Computed values

Task: estimate the r2SCAN+D3(BJ)+SOC result for Hg2SeTe2Zn [Imm2, orthorhombic].
Answer: unit-cell volume (Z = 2) 362.3 Å³

Q: What does r2SCAN meta-GGA give for Th3PaO8 [Cmmm]?
A: The unit-cell volume is 347.0 Å³, the number of formula units Z is 2 and the volume per atom is 14.46 Å³.

Task: estimate the HSE06 hybrid DFT result for H3Na2Pd [Fmm2, orthorhombic].
Answer: unit-cell volume (Z = 8) 714.2 Å³

Task: estimate the DFT-LDA result for alpha-IrLi2O3.
Answer: unit-cell volume 205.7 Å³ and number of atoms in the cell 24

Task: estimate the DFT (PBEsol) result for AlCa2Pd3 [R-3m, rhombohedral].
Answer: unit-cell volume (hexagonal axes, Z = 3) 331.5 Å³

Task: estimate the r2SCAN+rVV10 result for Be2InTaN4 [I-42m].
Answer: unit-cell volume 175.4 Å³, number of formula units Z 2 and volume per atom 10.96 Å³

Q: What does PET-OMat-S (machine-learned potential) give for La3Sb2Se [P-3m1]?
A: The unit-cell volume (6 atoms) is 196.9 Å³.

Q: What does r2SCAN+rVV10 give for H2S [Pbcm, orthorhombic]?
A: The unit-cell volume (Z = 8) is 336.7 Å³ and the volume per atom is 14.03 Å³.

Task: estimate the PET-OMat-S (machine-learned potential) result for NaPSr [R-3m, rhombohedral].
Answer: unit-cell volume (hexagonal axes) 542.7 Å³ and number of atoms in the cell 18

Q: What does DFT (PBEsol) give for TiPb2TaO6 [Fm-3m]?
A: The unit-cell volume is 506.8 Å³ and the number of formula units Z is 4.

Q: What does rigid-ion Morse (force field) give for tetragonal O3SrTi (remark: doubtful)?
A: The unit-cell volume (20 atoms) is 241.4 Å³ and the volume per atom is 12.07 Å³.

Q: What does DFT (PBEsol) give for As8Ca5 [C2/m, monoclinic]?
A: The unit-cell volume (26 atoms) is 642.1 Å³ and the volume per atom is 24.69 Å³.

Task: estimate the DFT (PBEsol) result for Cd2HgSSe2 [Cmc2_1, orthorhombic].
Answer: unit-cell volume 652.0 Å³ and number of atoms in the cell 24

Q: What does MACE-MPA-0 (machine-learned potential) give for MoTaW [Amm2, orthorhombic]?
A: The unit-cell volume (Z = 4) is 198.6 Å³.

Q: What does r2SCAN+U give for CrLiO6Te2 [I-42d, tetragonal]?
A: The unit-cell volume (Z = 8) is 1178 Å³.

Q: What does r2SCAN meta-GGA give for Ba4Zn [I4/m]?
A: The unit-cell volume (10 atoms) is 510.0 Å³ and the volume per atom is 51.00 Å³.

Q: What does EAM (force field) give for CoNi [R-3m, rhombohedral]?
A: The unit-cell volume (hexagonal axes) is 66.18 Å³, the number of formula units Z is 3 and the volume per atom is 11.03 Å³.

Task: estimate the OFR2 result for AlHf3Ru4 [Pmmm, orthorhombic].
Answer: unit-cell volume (Z = 1) 125.8 Å³ and volume per atom 15.72 Å³

Q: What does HSE06+D3(BJ) give for 1T-S2Ta?
A: The unit-cell volume is 53.90 Å³, the number of formula units Z is 1 and the volume per atom is 17.97 Å³.

Task: estimate the r2SCAN meta-GGA result for LaO12Sc4Y3 [Pm, monoclinic].
Answer: unit-cell volume 250.6 Å³, number of atoms in the cell 20 and volume per atom 12.53 Å³

Q: What does HSE06 hybrid DFT give for Cd5Y [F-43m, cubic]?
A: The unit-cell volume is 567.1 Å³ and the number of formula units Z is 4.

Task: estimate the MACE-MPA-0 (machine-learned potential) result for RuZn2Zr3 [P-3m1, trigonal].
Answer: unit-cell volume (Z = 1) 109.1 Å³

Q: What does r2SCAN meta-GGA give for Ca5Pt3 [I4/mcm]?
A: The unit-cell volume is 775.0 Å³ and the number of formula units Z is 4.

Task: estimate the DFT-LDA result for SeSn [P6_3/mmc, hexagonal].
Answer: unit-cell volume 102.7 Å³ and number of atoms in the cell 4

Q: What does DFT (PBEsol) give for MoNb2Ni [P4/mmm, tetragonal]?
A: The unit-cell volume (4 atoms) is 60.71 Å³ and the volume per atom is 15.18 Å³.

Task: estimate the r2SCAN meta-GGA result for Li2CeSbS4 [Imma].
Answer: unit-cell volume 696.0 Å³, number of formula units Z 4 and volume per atom 21.75 Å³

Task: estimate the mBEEF result for ordered LiSn0.5Ge0.5Se2 [I-42m, tetragonal] (remark: doubtful: it relaxed to a cell whose proportions differ from the given one's by over 8%).
Answer: unit-cell volume 382.0 Å³ and number of atoms in the cell 16

Task: estimate the r2SCAN+rVV10 result for AgBr8CsGa2 [P-3, trigonal].
Answer: unit-cell volume (12 atoms) 377.6 Å³ and volume per atom 31.47 Å³

Task: estimate the vdW-DF-C09 result for Al2Hf2O7 [C2/m, monoclinic].
Answer: unit-cell volume 262.5 Å³, number of atoms in the cell 22 and volume per atom 11.93 Å³

Task: estimate the r2SCAN meta-GGA result for C15 LaPt2 [Fd-3m, cubic].
Answer: unit-cell volume (Z = 8) 478.9 Å³

Q: What does DFT (PBE) give for GaPt2Y [P6_3/mmc, hexagonal]?
A: The unit-cell volume (8 atoms) is 152.3 Å³.

Task: estimate the DFT (PBEsol) result for YZrCu2Ge2 [P-6m2].
Answer: unit-cell volume 103.0 Å³ and number of formula units Z 1